1. rhombohedral CrRb₂Te₃O₁₂ (R3̄m, #166): HSE06 calculated E_g^dir 2.49 eV, calculated E_g (with SOC) 2.31 eV
2. monoclinic SnCdCu₂Te₂Se₂ (C2, #5): r2SCAN+rVV10 calculated E_g^dir 0.11 eV
3. triclinic C₆H₁₀N₂₀O₆ (P1̄, #2): r2SCAN+rVV10 calculated E_g^dir 1.81 eV
4. SrNiO3 (Pnma): HSE06 calculated E_g^dir 3.32 eV
5. C13H17BrO5S (P21): HSE06 calculated E_g^dir 5.12 eV, calculated E_g (with SOC) 5.12 eV
6. orthorhombic GeSbS (Pnna, #52): r2SCAN+rVV10 calculated E_g^dir 1.74 eV, calculated E_g (with SOC) 1.63 eV
7. monoclinic Cs₂GeOS₂ (C2/m, #12): HSE06 calculated E_g^dir 4.09 eV, calculated E_g (with SOC) 4.09 eV
8. Ba2PaIrO6 (Fm-3m): r2SCAN calculated E_g^dir 1.70 eV, calculated E_g (with SOC) 1.43 eV
9. monoclinic GaSr₂S₃ (C2/m, #12): HSE06 calculated E_g^dir 2.77 eV, calculated E_g (with SOC) 2.68 eV
10. monoclinic VTaO₄ (P2₁/c, #14): HSE06 calculated E_g^dir 2.69 eV, calculated E_g (with SOC) 2.55 eV
11. tetragonal V₂PuSrO₈ (I4̄m2, #119): r2SCAN calculated E_g^dir 1.61 eV, calculated E_g (with SOC) 1.46 eV
12. monoclinic V₂Ta₃AgO₁₃ (Cm, #8): HSE06 calculated E_g^dir 3.67 eV
13. tetragonal BiCaSr₂P (P4/mmm, #123): HSE06 calculated E_g^dir 0.31 eV, calculated E_g (with SOC) 0.00 eV
14. orthorhombic Na₅CuO₅C (Pmm2, #25): HSE06 calculated E_g^dir 3.25 eV, calculated E_g (with SOC) 3.24 eV
15. rhombohedral ordered In₀.₅Ga₀.₅As₀.₅P₀.₅ (R3m, #160): HSE06 calculated E_g^dir 0.66 eV
16. HgBe3F6 (Cm), no spin: r2SCAN+rVV10 calculated E_g^dir 3.98 eV
17. C10H12CuN6S2 (P21/c): HSE06 calculated E_g^dir 3.41 eV
18. rhombohedral WNa₃O₃F₃ (R3, #146): HSE06 calculated E_g^dir 6.45 eV, crystal density 4.40 g cm⁻³, decomposition energy (negative if stable) -20 meV atom⁻¹
19. tetragonal MgAg₄F₆ (P4/mnc, #128): HSE06 calculated E_g^dir 2.66 eV, calculated E_g (with SOC) 2.59 eV
20. AgBi5Se8 (F-43m): r2SCAN+rVV10 calculated E_g^dir 1.51 eV, calculated E_g (with SOC) 0.93 eV
21. monoclinic NbAcRa₂O₆ (C2/m, #12): r2SCAN calculated E_g^dir 3.60 eV, calculated E_g (with SOC) 3.40 eV
22. monoclinic Ni₂Te₃O₈ (C2/c, #15): HSE06 calculated E_g^dir 4.40 eV
23. trigonal MgYTlCl₆ (P3̄1c, #163): HSE06 calculated E_g^dir 5.36 eV, calculated E_g (with SOC) 5.09 eV, calculated direct band gap with SOC 5.09 eV
24. tetragonal In₂SiPo (I4̄2d, #122): HSE06+D3 calculated E_g^dir 0.53 eV, crystal density 6.11 g cm⁻³, decomposition energy (negative if stable) 141 meV atom⁻¹
25. monoclinic NiGdCsS₃ (P2₁/m, #11): HSE06 calculated E_g^dir 1.19 eV
26. monoclinic AgGdCaS₃ (C2/m, #12): r2SCAN calculated E_g^dir 1.01 eV
27. monoclinic InHg₂F₈ (C2/m, #12): r2SCAN+rVV10 calculated E_g^dir 0.17 eV, calculated E_g (with SOC) 0.17 eV
28. triclinic SrH₄P₂O₈ (P1, #1): HSE06 calculated E_g^dir 7.68 eV, calculated E_g (with SOC) 7.61 eV
29. monoclinic Ca₃Sr₂P₄ (P2₁/c, #14): HSE06 calculated E_g^dir 1.64 eV, calculated E_g (with SOC) 1.52 eV
30. monoclinic CdNa₂O₂ (P2₁/c, #14): r2SCAN calculated E_g^dir 1.41 eV
31. Sr2As2S5 (Pca21): HSE06 calculated E_g^dir 2.02 eV, calculated E_g (with SOC) 2.01 eV
32. Ba2BiInSe5 (Cmc21): PBE0 calculated E_g^dir 2.79 eV